First-principles data

Task: estimate the r²SCAN with spin–orbit coupling result for Au2 Ca1 Se4 Sn1 (space group I222).
Answer: intrinsic carrier conc. (T = 600 K) 1.5e+14 per cm³ and intrinsic carrier conc. (T = 900 K) 2.6e+16 per cm³

Q: What does r²SCAN with spin–orbit coupling give for Ba2 Cl1 P7 (space group P21/m)?
A: The intrinsic carrier conc. (T = 900 K) is 7.2e+15 per cm³.

Q: What does r²SCAN with spin–orbit coupling give for Au3 O6 Sc1 (space group P-1) (remark: The undoped crystal's own electrons and holes change the coefficient by 10 μV/K or more up to 10¹⁸ per cm³ at 900 K, and the second set's often at heavier doping and lower temperature too. Those values hang on the gap, and on giving electrons and holes the same relaxation time. r2SCAN usually makes a gap too narrow. HSE06 gives these bands a gap of 2.52 eV)?
A: The intrinsic carrier conc. (T = 600 K) is 3e+15 per cm³ and the intrinsic carrier conc. (T = 900 K) is 3.3e+17 per cm³.

Task: estimate the HSE06 hybrid DFT result for rock-salt NdSb.
Answer: intrinsic carrier conc. (T = 300 K) 3.5e+20 per cm³, intrinsic carrier conc. (T = 600 K) 3.6e+20 per cm³ and intrinsic carrier conc. (T = 900 K) 3.9e+20 per cm³

Task: estimate the r²SCAN with spin–orbit coupling result for Bi2 Mg6 N1 P1 (space group Fm-3m) (remark: The undoped crystal's own electrons and holes change the coefficient by 10 μV/K or more up to 10¹⁸ per cm³ at 600 K and up to 10¹⁹ at 900 K, and the second set's often at heavier doping and lower temperature too. Those values hang on the gap, and on giving electrons and holes the same relaxation time. r2SCAN usually makes a gap too narrow. HSE06 gives these bands a gap of 0.61 eV).
Answer: intrinsic carrier conc. (T = 300 K) 6.3e+13 per cm³, intrinsic carrier conc. (T = 600 K) 7.3e+16 per cm³ and intrinsic carrier conc. (T = 900 K) 1.1e+18 per cm³

Task: estimate the r²SCAN with spin–orbit coupling result for Al1 Ca6 N5 (space group P63/mcm) (remark: The undoped crystal's own electrons and holes change the coefficient by 10 μV/K or more up to 10¹⁹ per cm³ at 900 K, and the second set's often at heavier doping and lower temperature too. Those values, of which some even have their sign reversed, hang on the gap, and on giving electrons and holes the same relaxation time. r2SCAN usually makes a gap too narrow).
Answer: intrinsic carrier conc. (T = 600 K) 1.4e+16 per cm³ and intrinsic carrier conc. (T = 900 K) 6.2e+17 per cm³

Task: estimate the HSE06 with spin–orbit coupling result for Ag2 As1 Cu1 O4 (space group P1).
Answer: intrinsic carrier conc. (T = 600 K) 5.1e+15 per cm³ and intrinsic carrier conc. (T = 900 K) 3e+17 per cm³

Q: What does HSE06 with spin–orbit coupling give for Cu1 Sc1 Si1 (space group Pnma)?
A: The intrinsic carrier conc. (T = 300 K) is 8.2e+20 per cm³, the intrinsic carrier conc. (T = 600 K) is 9.1e+20 per cm³ and the intrinsic carrier conc. (T = 900 K) is 1e+21 per cm³.